DFT (r2SCAN) run on tetragonal Zr₄AuGe in I422 finished: volume of the conventional unit cell (Z = 2) = 248.2 Å³
DFT (PBE) run on monoclinic Ba₂BiSbS₆ in C2/m finished: unit-cell volume = 553.6 Å³, number of atoms in the cell = 20, volume per atom = 27.68 Å³
optB86b-vdW run on SrAu3Ga2 in P6/mmm finished: conventional cell volume (6 atoms) = 124.2 Å³
DFT (r2SCAN) run on tetragonal SrNbO₃ in P4/mbm finished: cell volume V (Z = 2) = 130.9 Å³
DFT (r2SCAN) run on monoclinic Y₂PdGa in P2₁/m finished: unit cell volume = 184.6 Å³, number of formula units Z = 2
SevenNet-l3i5 (machine-learned potential) run on CrP in P63/mmc (remark: doubtful: it relaxed to a cell whose proportions differ from the given one's by over 8%) finished: cell volume V = 46.93 Å³, number of formula units Z = 2
DFT (r2SCAN) run on monoclinic Ag₅Cu₃ in P2/m finished: unit cell volume = 121.1 Å³, number of atoms in the cell = 8
DFT (PBEsol) run on monoclinic ordered Hf₀.₇₅Ti₀.₂₅RhSi in Pm finished: unit cell volume (12 atoms) = 181.1 Å³